First-principles data

Within optB86b-vdW, ZrVN2 (space group P-6) is found to have a unit-cell volume of 133.5 Å³, a number of atoms in the cell of 12 and a volume per atom of 11.13 Å³. CsRbAu2F8 (space group Imm2) was studied in WC, where its unit-cell volume equals 425.9 Å³, its number of atoms in the cell equals 24 and its volume per atom equals 17.74 Å³.